Calculated properties

* RuAs2 (010) deposited on InVO4 (011): r2SCAN+rVV10 interface separation energy 0.854 J m-2, shortest interfacial contact distance 1.79 angstrom, interface dipole potential step ΔV -0.582 eV
* NiSi2 (111) deposited on InGaZnO4 (11-20): r2SCAN+rVV10 (remark: this method failed a lab check: work of separation) interface separation energy 1.60 J m-2
* Fm-3m Ag(110) on R-3m BaTiF6(11-20): r2SCAN+rVV10 (remark: this method failed a lab check: work of separation) interface separation energy 0.378 J m-2
* HfSe2 (0001) deposited on hexagonal BN (0001): r2SCAN+rVV10 interface separation energy 0.309 J m-2, shortest interfacial contact distance 3.41 angstrom, interface dipole potential step ΔV 0.237 eV
* YIr2 (111) deposited on PdTe (0001): r2SCAN+rVV10 interface separation energy 2.85 J m-2, shortest interfacial contact distance 2.53 angstrom
* Ta (100) deposited on MgSiN2 (100): r2SCAN+rVV10 (remark: this method failed a lab check: work of separation) interface separation energy 2.71 J m-2
* hexagonal Co (10-11) deposited on perovskite CaSnO3 (001): r2SCAN+rVV10 (remark: this method failed a lab check: work of separation) interface separation energy 2.03 J m-2
* Ba2ZnAs2 (010) deposited on HfGeO4 (001): r2SCAN+rVV10 interface separation energy 0.678 J m-2, shortest interfacial contact distance 2.79 angstrom, interface dipole potential step ΔV -1.02 eV
* YGe3 (010) deposited on NaCl (100): r2SCAN+rVV10 (remark: this method failed a lab check: work of separation) interface separation energy 0.861 J m-2
* FePt (001) deposited on Cu (110), lattice match 3: r2SCAN+rVV10 interface separation energy 3.43 J m-2, shortest interfacial contact distance 2.34 angstrom, junction contact potential -0.260 eV
* WSe2 (0001) deposited on InGaO3 (0001): r2SCAN+rVV10 interface separation energy 0.30 J m-2, shortest interfacial contact distance 3.20 angstrom, interface dipole potential step ΔV -0.19 eV
* P6/mmm ThNi2(10-10) on Cmc21 Sr2Nb2O7(010): r2SCAN+rVV10 (remark: this method failed a lab check: work of separation) interface separation energy 1.77 J m-2